We ran r2SCAN meta-GGA on Li$_2$AgBiF$_6$ (R3) and found that its effective mass of electrons is 0.85 m_0.